At the r2SCAN level, BaLu2Si3O10 in P21/m shows a density of states effective mass for electrons of 0.46 m0, a CB effective density of states at 300 K of 7.7e+18 per cm³, an energy difference between the first and second conduction bands of 0.58 eV, a valence-band hole effective mass of 8.9 m0, a hole density-of-states effective mass of 8.2 m0 and an effective density of states at the valence band edge at 300 K of 5.8e+20 per cm³.
According to r²SCAN+rVV10, PuK$_{2}$RbI$_{6}$ in #146 has a density of states effective mass for electrons of 17 m0, a CB effective density of states at 300 K of 1.7e+21 per cm³, a spacing of the two lowest conduction bands in the spin channel of the CBM of 0.01 eV, an energy separation to the opposite-spin conduction band minimum of 1.72 eV, a hole density-of-states effective mass of 18 m0 and an effective density of states at the valence band edge at 300 K of 1.9e+21 per cm³.
At the r²SCAN+U+rVV10 level, Fe2RuI8 in C2/m shows a density of states effective mass for electrons of 6.1 m0, a CB effective density of states at 300 K of 3.8e+20 per cm³, a spacing of the two lowest conduction bands in the spin channel of the CBM of 0.10 eV, a valence-band hole effective mass of 3.3 m0, a hole density-of-states effective mass of 3.0 m0 and an effective density of states at the valence band edge at 300 K of 1.3e+20 per cm³.
At the r²SCAN+rVV10 level, K2Ga2Se3 in C2/m shows a density of states effective mass for electrons of 0.28 m0, a CB effective density of states at 300 K of 3.8e+18 per cm³, an energy difference between the first and second conduction bands of 1.34 eV, a valence-band hole effective mass of 0.78 m0, a hole density-of-states effective mass of 1.3 m0 and an effective density of states at the valence band edge at 300 K of 3.9e+19 per cm³.
At the r²SCAN+rVV10 level, AmICl in #62 shows a density of states effective mass for electrons of 0.32 m0, a CB effective density of states at 300 K of 4.5e+18 per cm³, a spacing of the two lowest conduction bands in the spin channel of the CBM of 0.65 eV, an energy separation to the opposite-spin conduction band minimum of 0.42 eV, a valence-band hole effective mass of 41 m0 and a hole density-of-states effective mass of 19 m0.
According to r²SCAN+rVV10, CuBiTlCl$_{6}$ in #5 has a density of states effective mass for electrons of 15 m0, a CB effective density of states at 300 K of 1.4e+21 per cm³, a spacing of the two lowest conduction bands in the spin channel of the CBM of 2.73 eV, a valence-band hole effective mass of 5.6 m0, a hole density-of-states effective mass of 10 m0 and an effective density of states at the valence band edge at 300 K of 8.4e+20 per cm³.
According to r2SCAN, TlEuC$_{2}$O$_{6}$ in #15 has a density of states effective mass for electrons of 7.5 m0, a CB effective density of states at 300 K of 5.1e+20 per cm³, a spacing of the two lowest conduction bands in the spin channel of the CBM of 0.00 eV, an energy separation to the opposite-spin conduction band minimum of 4.06 eV, a valence-band hole effective mass of 2.4 m0 and a hole density-of-states effective mass of 2.3 m0.
At the r2SCAN level, In(OH)3 in R-3 shows a density of states effective mass for electrons of 0.36 m0, a CB effective density of states at 300 K of 5.5e+18 per cm³, an energy difference between the first and second conduction bands of 4.15 eV, a valence-band hole effective mass of 2.5 m0, a hole density-of-states effective mass of 4.9 m0 and an effective density of states at the valence band edge at 300 K of 2.7e+20 per cm³.
According to r²SCAN+rVV10, TaIn$_{2}$Cl$_{6}$ in #139 has a density of states effective mass for electrons of 3.2 m0, a CB effective density of states at 300 K of 1.4e+20 per cm³, a spacing of the two lowest conduction bands in the spin channel of the CBM of 0.00 eV, a valence-band hole effective mass of 2.1 m0, a hole density-of-states effective mass of 3.4 m0 and an effective density of states at the valence band edge at 300 K of 1.6e+20 per cm³.
According to r²SCAN+U, U$_{2}$ThK$_{3}$O$_{9}$ in #156 has a density of states effective mass for electrons of 27 m0, a CB effective density of states at 300 K of 3.6e+21 per cm³, a spacing of the two lowest conduction bands in the spin channel of the CBM of 0.46 eV, an energy separation to the opposite-spin conduction band minimum of 0.03 eV, a hole density-of-states effective mass of 25 m0 and an effective density of states at the valence band edge at 300 K of 3.1e+21 per cm³.
At the r2SCAN level, PtP$_{2}$O$_{7}$ in #14 shows a density of states effective mass for electrons of 2.0 m0, a CB effective density of states at 300 K of 7.1e+19 per cm³, an energy difference between the first and second conduction bands of 0.10 eV, a valence-band hole effective mass of 2.2 m0, a hole density-of-states effective mass of 2.2 m0 and an effective density of states at the valence band edge at 300 K of 8.3e+19 per cm³.